DFT results

With DFT (r2SCAN), we obtain for Cs3PS3 (space group R3m, rhombohedral) (-1.5% [1-100] uniaxial strain) a lattice constant a of 10.79 Å, a lattice constant c of 7.041 Å, a density of 3.659 g/cm³, a mean distance to the nearest neighbour of 2.691 Å, a shortest distance from Cs to its first shell of neighbours of 3.450 Å and a longest distance from Cs to its first shell of neighbours of 4.406 Å. With DFT (r2SCAN), we obtain for Bi2Si3O9 (space group P63/m, hexagonal) a lattice constant a of 6.836 Å, a lattice constant c of 9.518 Å, a density of 5.572 g/cm³, a mean distance to the nearest neighbour of 1.696 Å, a shortest distance from O to its first shell of neighbours of 1.614 Å and a longest distance from O to its first shell of neighbours of 1.648 Å. With DFT (PBEsol), we obtain for Bi6O8S (space group R-3, rhombohedral) (P = 2.5 GPa) a lattice constant a of 6.642 Å, a lattice constant c of 19.43 Å, a density of 9.488 g/cm³, a mean distance to the nearest neighbour of 2.227 Å, a shortest distance from Bi to its first shell of neighbours of 2.153 Å and a change in volume of -5.171 %. With DFT (r2SCAN), we obtain for the In_Sn defect in SrIrZnSn (space group R3m, rhombohedral) (1/8 substitution) a lattice constant a of 4.432 Å, a lattice constant c of 17.04 Å, a mean distance from the doped site to its 6 nearest neighbours of 2.799 Å and a change in volume per atom of 0.007 %. With DFT (PBEsol), we obtain for URh2Si2 (space group Fmmm) a lattice constant a of 5.611 Å, a lattice constant b of 5.615 Å, a lattice constant c of 9.983 Å, a density of 10.56 g/cm³, a mean distance to the nearest neighbour of 2.493 Å and a shortest distance from Si to its first shell of neighbours of 2.323 Å. With DFT (PBE), we obtain for Tl2Hg3Te4 (space group C2/c, monoclinic) a lattice constant a of 13.275 Å, a lattice constant b of 7.441 Å, a lattice constant c of 14.571 Å and a cell angle β of 117.39 degrees. Calculations on Fe3GaAl2 (space group P4/mmm) (-3.6% biaxial strain in the (001) plane) with DFT (PBEsol) yield a lattice constant a of 2.748 Å, a lattice constant c of 8.916 Å, a density of 7.181 g/cm³, a mean distance to the nearest neighbour of 2.440 Å, a shortest distance from Ga to its first shell of neighbours of 2.445 Å and a longest distance from Ga to its first shell of neighbours of 2.445 Å. With DFT (r2SCAN), we obtain for BaGa5 (space group P6/mmm) a lattice constant a of 4.578 Å, a lattice constant c of 7.412 Å, a density of 5.999 g/cm³, a mean distance to the nearest neighbour of 2.846 Å and a shortest distance between two atoms of 2.643 Å.